DFT results

InAl2N3 in No. 119
functional: vdW-DF-cx
unit-cell volume: 144.7 Å³
number of formula units Z: 2
volume per atom: 12.05 Å³

Ag2AlGaS4 in No. 82
functional: MS2
unit-cell volume: 343.8 Å³
number of formula units Z: 2
volume per atom: 21.49 Å³